Crystal	Symmetry	Case	Method	Remark	Result
α-quartz SiO2	P3221	-	r2SCAN	-	mean vibrational wavenumber of the Si sublattice 608 cm⁻¹; mean vibrational wavenumber of the O sublattice 546 cm⁻¹
Ca3TeS2	P-3m1	-	HSE06 + SOC	-	ratio of electrical conductivity to relaxation time at 900 K without doping 0.00016 ×10¹⁸ per Ω m s
high-pressure clinoenstatite (MgSiO<sub>3</sub>)	C2/c	8 GPa	optPBE-vdW	-	frequency of the lowest Γ-point optical mode (negative values denote imaginary frequencies) 168.3 cm⁻¹
CaNi<sub>2</sub>(PO<sub>4</sub>)<sub>2</sub>	C2/c	-	r2SCAN+U	-	44 component of the elastic stiffness tensor in Voigt notation 25.5 GPa; 55 component of the elastic stiffness tensor in Voigt notation 38.9 GPa; 66 component of the elastic stiffness tensor in Voigt notation 51.6 GPa; 15 component of the elastic stiffness tensor in Voigt notation 0.9 GPa; 25 component of the elastic stiffness tensor in Voigt notation 11.9 GPa; 35 component of the elastic stiffness tensor in Voigt notation 18.5 GPa
TiNbP<sub>2</sub>	R3m	cell parameters taken from ScNbP<sub>2</sub>	PBEsol	-	computed band gap E<sub>g</sub> 0.00 eV
In4BAs2PSb2	Cm	-1.6% biaxial strain in the (001) plane	r2SCAN	doubtful: the gap is so narrow that the bands may be crossed or inverted	computed direct band gap 0.064 eV
YAuCuSi<sub>2</sub>	I-4m2	-	r2SCAN-L	-	V/N 17.1 Å^3/atom
ordered Sn<sub>0.5</sub>Ge<sub>0.5</sub>As	I-42d	-	PBEsol	-	frequency of the lowest Γ-point optical mode (negative values denote imaginary frequencies) 34.18 cm⁻¹
indium gallium aluminum telluride InGaAl₄Te₆	Cm, monoclinic	-	PET-OMAD-S+D3(BJ) (machine-learned potential)	-	arithmetic mean of the Voigt and Reuss shear moduli 17.00 GPa; E<sub>VRH</sub> 42.82 GPa; Γ-point frequency of the computational cell's topmost phonon branch 412.7 cm⁻¹; enthalpy of mixing ΔH<sub>mix</sub> from the C2/m end members GaAl<sub>2</sub>Te<sub>3</sub> and InAl<sub>2</sub>Te<sub>3</sub> 3.578 meV/atom; Hill-averaged Poisson ratio 0.259
B<sub>2</sub>S<sub>2</sub>O<sub>9</sub>	C2	-	r2SCAN+rVV10	-	lattice thermal conductivity along the a axis at 300 K from the Boltzmann transport equation with r2SCAN 16.70 W/m·K; r2SCAN lattice thermal conductivity κ<sub>L</sub> in the b direction at 300 K from the phonon Boltzmann equation 16.82 W/m·K; lattice thermal conductivity along [001] at 300 K obtained by solving the BTE with r2SCAN force constants 2.80 W/m·K; phonon MFP at 50% of cumulative κ<sub>L</sub> at 300 K from the Boltzmann transport equation with r2SCAN 19.3 nm; r2SCAN-BTE orientationally averaged lattice thermal conductivity at 300 K in the isotopically pure limit 12.19 W/m·K; four-phonon scattering rate of heat-carrying phonons normalized to their total rate at 300 K (Boltzmann equation, r2SCAN functional) 11.7 %
AgOs<sub>2</sub>F<sub>12</sub>	P-1	-	HSE06	-	computed band gap E<sub>g</sub> 0.56 eV
AgCuIn2S4	I-42m	F on S's site	r2SCAN with HSE06 band edges	-	(+1/0) level relative to the valence band maximum 1.07 eV; (+1/0) level's depth below the conduction band minimum 0.01 eV
wurtzite AlAs	P63mc	at 600 K	r2SCAN	-	intragrain lattice thermal conductivity along a for a grain size of 100 nm 15 W/m·K; κ<sub>L</sub> ∥ b (within one 100 nm grain) 15 W/m·K; phonon thermal conductivity in the c direction inside one 100 nm grain 15 W/m·K
Rb3UCl6	P21/c	-	r2SCAN+U	-	electron effective mass m<sub>e</sub>* at 2° from c 0.84 mₑ; CB effective mass m<sub>e</sub>* at 2° from the a* direction 0.89 mₑ; m<sub>e</sub>* along b 0.90 mₑ
alpha-Sr₂CuB₂O₆	-	neutral vacancy on the O sublattice (site 2 of 3), 44-atom supercell, elemental reference states	HSE06	doubtful: it includes the strain energy of another functional's geometry	formation enthalpy 4.76 eV
Ca<sub>2</sub>Ga<sub>3</sub>Al<sub>2</sub>	C2/m	-	r2SCAN	-	real part of the dielectric function at 633 nm -0.51; absorptive part ε<sub>2</sub> of the complex permittivity for 633 nm light 27
K3BaCu7S6	C2/m	-	HSE06 + SOC	-	relaxation-time-normalized electrical conductivity of the undoped crystal along its most conductive axis at 600 K 0.00024 ×10¹⁸ per Ω m s; relaxation-time-normalized electrical conductivity of the undoped crystal along its most conductive axis at 900 K 0.015 ×10¹⁸ per Ω m s; undoped σ/τ along the second-best conducting axis at 600 K 0.00023 ×10¹⁸ per Ω m s; undoped σ/τ along the second-best conducting axis at 900 K 0.015 ×10¹⁸ per Ω m s; σ<sub>3</sub>/τ (undoped, 600 K) 1.4e-05 ×10¹⁸ per Ω m s; σ<sub>3</sub>/τ (undoped, 900 K) 0.00084 ×10¹⁸ per Ω m s
CdS	Cm	substitutional P on the S site (site 4 of 6), 1-in-24 replacement	PBEsol	-	ΔE<sub>sub</sub> 2.33 eV
Sc<sub>2</sub>AgC	R-3m	-	WC	doubtful: it includes the strain energy of another functional's geometry	ΔE<sub>f</sub> -0.44 eV/atom
KFeCr<sub>2</sub>O<sub>8</sub>	C2/m	-	r2SCAN+U	-	B<sub>0</sub> 32 GPa
K2Be(C2O4)2	Pnma	-	r2SCAN	-	phonon free energy at 50 K 110 meV/atom; phonon free energy at 100 K 108 meV/atom; phonon free energy at 200 K 98 meV/atom; phonon free energy at 298 K 82 meV/atom; phonon free energy at 600 K 5 meV/atom; phonon free energy at 1000 K -147 meV/atom
C<sub>7</sub>H<sub>6</sub>N<sub>2</sub>S<sub>3</sub>	P2<sub>1</sub>/c	-	r2SCAN+rVV10	-	electron mass parallel to the a-axis 2.5 mₑ; effective electron mass along c* 17 mₑ; m<sub>e</sub>* along b 30 mₑ
ScZr<sub>3</sub>Ti<sub>2</sub>	P-62m	-	r2SCAN + SOC	-	orbital moment per Ti atom (M ∥ c) -0.010 μ_B
KGe<sub>3</sub>TaO<sub>9</sub>	P-6c2	-	r2SCAN	-	max. EO coefficient r<sub>ij</sub> 0.44 pm/V; maximum n³r 2.20 pm/V; max. EO figure of merit n³r/ε<sub>r</sub> (ε<sub>r</sub> parallel to the field) 0.25 pm/V